Calculated properties

According to DFT (r2SCAN), Ca6MgAl2 (space group Immm) has a resistivity–mean free path product along the worst axis of 34.3 ×10⁻¹⁶ Ω m² and a spin polarization of the current of 29 %.
Experiment gives PbTiO3 (P4mm) a = 3.903, c = 4.144 Å (tetragonal perovskite, 298 K). At the DFT-PBE level, tetragonal PbTiO3 (space group P4mm) shows an a-axis lattice constant of 3.839 angstrom and a length of lattice vector c of 4.783 angstrom.
At the DFT (r2SCAN) level, neodymium sulfate hydroxide (space group P2₁/c, #14) shows a hole mass along an axis tilted 3° from [101̄] of 1.7 m0, a hole effective mass at 23° from the normal to the bc plane of 3.8 m0 and a mh* along b of 39 m0.
According to r2SCAN and r2SCAN+rVV10, ScAgBaTe₃ (space group P2₁/m, #11) has a highest polar longitudinal optical phonon frequency of 239 cm⁻¹.
According to DFT (r2SCAN), Co₆Ti₅Mg (space group Immm, #71) has a principal EFG component Vzz at the Mg site of -0.21 ×10²¹ V/m², a Mg quadrupolar asymmetry parameter ηQ of 0.07, an absolute value of the nuclear quadrupole coupling constant of magnesium of 1.01 MHz and a highest pure quadrupole resonance frequency of magnesium of 0.302 MHz.
According to DFT (LDA), neutral B in an interstitial position in SnY₂CaN (space group P4/mmm, #123) (30-atom cell, from the pure elements) (remark: doubtful: it includes the strain energy of another functional's geometry) has a defect formation energy of 1.1 eV.
According to DFT (r2SCAN), Y2ScCu3Ga4 (space group P-4m2) has a density of states at the Fermi level of 0.49 per eV per atom.
According to DFT (r2SCAN), a Pb₃Ca/HfSiO₄ stack (remark: a learned potential made the glass) has a work function Φ of the detached electrode of 2.868 eV and an ideal work of separation with unrelaxed surfaces of 1.099 J/m².
According to DFT (r2SCAN), CuPt₉Ti₂ (space group P4/mmm, #123) has a Ti 3d contribution to N(EF) in states per eV per Ti atom of 0.50, a Pt 5d contribution to N(EF) in states per eV per Pt atom of 0.81 and a Cu 3d contribution to N(EF) in states per eV per Cu atom of 0.54.
According to DFT (r2SCAN), GeSiO₄ (space group Fdd2, #43) (+1.5% uniaxial strain along [001]) has an electron effective mass m* of 0.50 m0.
At the DFT (r2SCAN) level, SrNiPdAl5 (space group Imm2) shows an atomic volume of 18 Å^3/atom.
At the AM05 level, InAgAuPd (space group I4̄m2, #119) shows an electronic density of states near the Fermi level (within about 0.2 eV) of 0.380 states/eV per atom and an average band velocity magnitude at EF of 9.059 10⁵ m/s.
According to DFT (r2SCAN), RhCdHoO₄ (space group Imma, #74) has a modulus of hydrostatic compression of 129 GPa.
According to r2SCAN+rVV10, CuLiCs₂Cl₄ (space group Fddd, #70) has a closest Cu–Cl contact distance of 2.32 angstrom, a closest Li–Cl contact distance of 2.34 angstrom and a closest Cs–Cl contact distance of 3.49 angstrom.
Experiment gives MoF3 (R-3c) a density of 4.64 g/cm³ (VF3 type, rhombohedral, powder, directly observed density, not X-ray). At the r2SCAN+U level, MoF3 (space group R-3c) shows a D_calc of 4.48 g/cm³ and an energy relative to competing phases of -287 meV atom⁻¹.
According to DFT-PBEsol, GeSiS4 (space group I-4) has a static εr of 9.